DFT results

- tetragonal InAl$_{2}$BN$_{4}$ (space group P-42m), +2.4% strain applied along the [001] axis: PBEsol lowest zone-center optical phonon frequency (negative if imaginary) 203.7 cm-1, lattice thermal conductivity (κ$_{xx}$ + κ$_{yy}$ + κ$_{zz}$)/3 at 300 K 44.70 W m⁻¹ K⁻¹, lattice thermal conductivity perpendicular to the c axis at 300 K 46.98 W m⁻¹ K⁻¹, c-axis lattice thermal conductivity at 300 K 40.14 W m⁻¹ K⁻¹, mean κ$_{lat}$ of the monoisotopic crystal at T = 300 K 45.07 W m⁻¹ K⁻¹
- RbNa2Sc3S6 (space group Cm): r2SCAN lowest zone-center optical phonon frequency (negative if imaginary) 90.78 cm-1
- D022 VNi3 (space group I4/mmm), +1.6% uniaxial strain along [001], other dimensions held: HSE06 lowest zone-center optical phonon frequency (negative if imaginary) 190.6 cm-1
- rhombohedral GeSbSe$_{3}$ (space group R-3): LDA lowest zone-center optical phonon frequency (negative if imaginary) 43.18 cm-1
- rhombohedral In$_{2}$Al$_{5}$P$_{3}$Sb$_{4}$ (space group R3m): r2SCAN lowest zone-center optical phonon frequency (negative if imaginary) 26.83 cm-1
- monoclinic Pd$_{6}$Ni$_{2}$AuSn$_{3}$ (space group C2/m): MACE-MPA-0 (machine-learned potential) lowest zone-center optical phonon frequency (negative if imaginary) 38.72 cm-1
- cubic Ta$_{7}$Ir (space group Pm-3): PBEsol lowest zone-center optical phonon frequency (negative if imaginary) 101.9 cm-1, electron-phonon coupling strength λ 0.735, mean free path of electrons at 300 K 2.260 nm
- tetragonal Al$_{4}$NP$_{2}$Bi (space group P-4m2): HSE06 lowest zone-center optical phonon frequency (negative if imaginary) 50.37 cm-1
- Ti$_{2}$InC MAX phase, -0.75% strain applied along the [0001] axis: PBEsol lowest zone-center optical phonon frequency (negative if imaginary) 69.05 cm-1
- orthorhombic Rh$_{5}$Pt (space group Cmmm): HSE06 lowest zone-center optical phonon frequency (negative if imaginary) 134.5 cm-1
- triclinic C$_{18}$H$_{10}$F$_{2}$N$_{2}$O$_{4}$ (space group P-1), at 2 GPa: r²SCAN+D3(BJ) lowest zone-center optical phonon frequency (negative if imaginary) 71.62 cm-1
- hexagonal Hf$_{4}$InPtN$_{2}$ (space group P-6m2): PET-OMat-S (machine-learned potential) lowest zone-center optical phonon frequency (negative if imaginary) 46.87 cm-1
- tetragonal MoZn$_{2}$Ga (space group P4/mmm): vdW-DF2 lowest zone-center optical phonon frequency (negative if imaginary) 114.2 cm-1
- cubic AlRuPdIn (space group F-43m): r2SCAN lowest zone-center optical phonon frequency (negative if imaginary) 156.8 cm-1
- rhombohedral Ga$_{3}$Al$_{4}$Sb$_{7}$ (space group R3m): PET-MAD-S 1.6+D3(BJ) (machine-learned potential) lowest zone-center optical phonon frequency (negative if imaginary) 25.34 cm-1, lattice thermal conductivity (κ$_{xx}$ + κ$_{yy}$ + κ$_{zz}$)/3 at 300 K 31.49 W m⁻¹ K⁻¹, lattice thermal conductivity perpendicular to the c axis at 300 K 33.03 W m⁻¹ K⁻¹, c-axis lattice thermal conductivity at 300 K 28.40 W m⁻¹ K⁻¹, mean κ$_{lat}$ of the monoisotopic crystal at T = 300 K 32.04 W m⁻¹ K⁻¹
- orthorhombic W$_{2}$TaMo$_{3}$ (space group Cmm2): EAM (force field) lowest zone-center optical phonon frequency (negative if imaginary) 60.76 cm-1
- NiGaO3 (space group P63/mmc), +1% biaxial strain in the (11-20) plane: SevenNet-0 (machine-learned potential) lowest zone-center optical phonon frequency (negative if imaginary) 57.65 cm-1
- Ba2TiSnO6 (space group Fm-3m): PBEsol lowest zone-center optical phonon frequency (negative if imaginary) 120.6 cm-1, lattice thermal conductivity (κ$_{xx}$ + κ$_{yy}$ + κ$_{zz}$)/3 at 300 K 7.011 W m⁻¹ K⁻¹, mean κ$_{lat}$ of the monoisotopic crystal at T = 300 K 7.069 W m⁻¹ K⁻¹
- monoclinic KC$_{2}$O$_{2}$ (space group C2/m): PBEsol lowest zone-center optical phonon frequency (negative if imaginary) 64.52 cm-1, mean clamped-ion dielectric constant 2.509, polarization-averaged long-wavelength refractive index 1.584
- ZrRuS (space group F-43m): PBEsol lowest zone-center optical phonon frequency (negative if imaginary) 216.3 cm-1
- trigonal CsKCd$_{2}$P$_{2}$ (space group P-3m1): r2SCAN lowest zone-center optical phonon frequency (negative if imaginary) 46.83 cm-1, lattice thermal conductivity (κ$_{xx}$ + κ$_{yy}$ + κ$_{zz}$)/3 at 300 K 1.848 W m⁻¹ K⁻¹, lattice thermal conductivity perpendicular to the c axis at 300 K 2.401 W m⁻¹ K⁻¹, c-axis lattice thermal conductivity at 300 K 0.743 W m⁻¹ K⁻¹, mean κ$_{lat}$ of the monoisotopic crystal at T = 300 K 1.872 W m⁻¹ K⁻¹
- rhombohedral Mo$_{2}$N (space group R-3m): AM05 lowest zone-center optical phonon frequency (negative if imaginary) 147.7 cm-1
- In4SiGe3O14 (space group R-3m): PBEsol lowest zone-center optical phonon frequency (negative if imaginary) -41.60 cm-1, mean clamped-ion dielectric constant 4.701, polarization-averaged long-wavelength refractive index 2.168, refractive index difference n$_{e}$ − n$_{o}$ 0.022
- Ir2Au (space group I4/mmm): PET-OMAD-S (machine-learned potential) lowest zone-center optical phonon frequency (negative if imaginary) 85.65 cm-1